Calculated properties

Within DFT-HSE06, Sr₃CaIr₂O₉ (P2₁/c) is found to have a sizes of the largest moments within atomic spheres (Ir) of 0.89 μB and a sizes of the largest moments within atomic spheres (O) of 0.19 μB.

Within DFT-HSE06, CoSnTeO₆ (P-31c) is found to have a sizes of the largest moments within atomic spheres (Co) of 2.70 μB.

Cu₃Pt₄O₁₂ (Im-3) was studied in DFT-HSE06, where its sizes of the largest moments within atomic spheres (Cu) equals 0.55 μB.

Within DFT-HSE06, PbHgMn₂Cl₈ (P2/m) is found to have a sizes of the largest moments within atomic spheres (Mn) of 4.51 μB.

Within DFT-HSE06, CoFe₂F₈ (I-42m) is found to have a sizes of the largest moments within atomic spheres (Fe) of 4.08 μB and a sizes of the largest moments within atomic spheres (Co) of 2.61 μB.

Ti7Cl16 (P21/c) was studied in DFT-HSE06, where its sizes of the largest moments within atomic spheres (Ti) equals 1.54 μB.

La₂AgPdO₆ (P-1) was studied in DFT-HSE06, where its sizes of the largest moments within atomic spheres (Ag) equals 0.44 μB and its sizes of the largest moments within atomic spheres (O) equals 0.13 μB.

Within DFT-HSE06, Mn₃(BO₃)₂ (Pnnm) is found to have a sizes of the largest moments within atomic spheres (Mn) of 4.26 μB.